Simulation summary

Crystal; Symmetry; Theory; Result
monoclinic RbAm2SbS8; No. 8; r2SCAN+rVV10; "6d-projected local density of states at the Fermi level per eV per americium atom 0.11; 5f-projected local density of states at the Fermi level per eV per americium atom 0.96; 5s-projected local density of states at the Fermi level per eV per antimony atom 0.036; 5p-projected local density of states at the Fermi level per eV per antimony atom 0.089; 3p-projected local density of states at the Fermi level per eV per sulfur atom 0.16"
hexagonal Sr5Al5Si; No. 187; r2SCAN; "4d-projected local density of states at the Fermi level per eV per strontium atom 0.31; 3p-projected local density of states at the Fermi level per eV per aluminum atom 0.33; 3p-projected local density of states at the Fermi level per eV per silicon atom 0.43"
monoclinic La2Pd2Ga; No. 12; r2SCAN; "5d-projected local density of states at the Fermi level per eV per lanthanum atom 1.06; 4f-projected local density of states at the Fermi level per eV per lanthanum atom 0.11; 4d-projected local density of states at the Fermi level per eV per palladium atom 0.16; 4s-projected local density of states at the Fermi level per eV per gallium atom 0.048; 4p-projected local density of states at the Fermi level per eV per gallium atom 0.68"
trigonal CaLaPd2Cu2; No. 164; r2SCAN; "3d-projected local density of states at the Fermi level per eV per calcium atom 0.21; 5d-projected local density of states at the Fermi level per eV per lanthanum atom 0.49; 4f-projected local density of states at the Fermi level per eV per lanthanum atom 0.053; 4d-projected local density of states at the Fermi level per eV per palladium atom 0.10; 3d-projected local density of states at the Fermi level per eV per copper atom 0.083"
orthorhombic Ca2Cu3; No. 64; r2SCAN; "3d-projected local density of states at the Fermi level per eV per calcium atom 0.48; 3d-projected local density of states at the Fermi level per eV per copper atom 0.081"
monoclinic La4Ni2Au5; No. 10; r2SCAN; "5d-projected local density of states at the Fermi level per eV per lanthanum atom 1.03; 4f-projected local density of states at the Fermi level per eV per lanthanum atom 0.11; 3d-projected local density of states at the Fermi level per eV per nickel atom 0.50; 5d-projected local density of states at the Fermi level per eV per gold atom 0.065"
Sc2C; P63/mmc; r2SCAN; "3d-projected local density of states at the Fermi level per eV per scandium atom 0.56; 2p-projected local density of states at the Fermi level per eV per carbon atom 0.037"
tetragonal ZrPt7Ge2; No. 139; r2SCAN; "4d-projected local density of states at the Fermi level per eV per zirconium atom 0.21; 5d-projected local density of states at the Fermi level per eV per platinum atom 0.17; 4s-projected local density of states at the Fermi level per eV per germanium atom 0.045; 4p-projected local density of states at the Fermi level per eV per germanium atom 0.23"
Ba2Al2Si3; C2/m; r2SCAN; "5d-projected local density of states at the Fermi level per eV per barium atom 0.26; 3p-projected local density of states at the Fermi level per eV per aluminum atom 0.10; 3p-projected local density of states at the Fermi level per eV per silicon atom 0.60"
tetragonal Fe5GaAl2; No. 139; r2SCAN; "3d-projected local density of states at the Fermi level per eV per iron atom 0.85; 4s-projected local density of states at the Fermi level per eV per gallium atom 0.031; 4p-projected local density of states at the Fermi level per eV per gallium atom 0.26; 3p-projected local density of states at the Fermi level per eV per aluminum atom 0.26"
orthorhombic Ca2Sn3; No. 64; r2SCAN; "3d-projected local density of states at the Fermi level per eV per calcium atom 0.33; 5s-projected local density of states at the Fermi level per eV per tin atom 0.055; 5p-projected local density of states at the Fermi level per eV per tin atom 0.42"
monoclinic Ba5Au5Zn2; No. 12; r2SCAN; "5d-projected local density of states at the Fermi level per eV per barium atom 0.99; 5d-projected local density of states at the Fermi level per eV per gold atom 0.046; 3d-projected local density of states at the Fermi level per eV per zinc atom 0.006"